DFT results

crystal; space group; method; unit cell volume [Å³]; number of atoms in the cell; volume per atom [Å³]
BaCuScSe3; No. 11; r2SCAN+rVV10; 296.3; 12; 24.69